DFT results

When Mg2V2O7 in P-1 (+1.6% uniaxial strain along [100]) is calculated with r2SCAN, the longest distance from Mg to its first shell of neighbours is 2.308 Å and the mean transverse strain is -0.601 %.
When ordered Mg0.25Zn0.75Se0.75Te0.25 in Amm2, orthorhombic is calculated with r2SCAN, the longest distance from Mg to its first shell of neighbours is 2.599 Å.